{"compound": "ThOs2B2", "space_group": "Fddd", "method": "DFT (r2SCAN)", "orbital-resolved DOS at E_F for Th 6d (eV⁻¹ per Th atom)": 0.37, "orbital-resolved DOS at E_F for Th 5f (eV⁻¹ per Th atom)": 0.14, "orbital-resolved DOS at E_F for Os 5d (eV⁻¹ per Os atom)": 0.28, "orbital-resolved DOS at E_F for B 2p (eV⁻¹ per B atom)": 0.086}
{"compound": "Pd6Cu3Sn", "space_group": "P21/m", "method": "DFT (r2SCAN)", "orbital-resolved DOS at E_F for Pd 4d (eV⁻¹ per Pd atom)": 0.28, "orbital-resolved DOS at E_F for Cu 3d (eV⁻¹ per Cu atom)": 0.17, "orbital-resolved DOS at E_F for Sn 5s (eV⁻¹ per Sn atom)": 0.087, "orbital-resolved DOS at E_F for Sn 5p (eV⁻¹ per Sn atom)": 0.31}